DFT results

MoNi₃ (#221) was studied in SCAN+rVV10 (remark: doubtful: it includes the strain energy of another functional's geometry), where its formation energy equals 0.14 eV/atom.
Within r2SCAN+U, MgCoSnO₄ (#74) is found to have a formation energy of -2.07 eV/atom.
Within r2SCAN meta-GGA, Cs₂AgPu₃O₁₂ (#166) is found to have a formation energy of -2.20 eV/atom.
Within r2SCAN+rVV10, Sr₆N₂Po₃ (#139) is found to have a formation energy of -1.31 eV/atom.
Within HSE06 hybrid DFT, NaCd2InS4 (Pmn21) is found to have a formation energy of -0.88 eV/atom.
YMg₅Pt (#63) was studied in r2SCAN meta-GGA, where its formation energy equals -0.44 eV/atom.
W₂MoTe₂Se₄ (#156) was studied in r2SCAN+rVV10, where its formation energy equals -0.45 eV/atom.
beta-ZnP₂ (#14) was studied in LAK, where its formation energy equals -0.39 eV/atom. Experiment gives ZnP2 (tetragonal, P41212) a formation enthalpy of -101.7 kJ/mol, or -0.3513 eV/atom (298 K).